DFT results

* Mn2IrPd (space group P4/mmm, #123): GGA-PBE conventional cell volume 57.44 Å³, number of formula units Z 1
* MnIn31As31Se (space group Cm, #8): r2SCAN+rVV10 conventional cell volume (Z = 2) 3590 Å³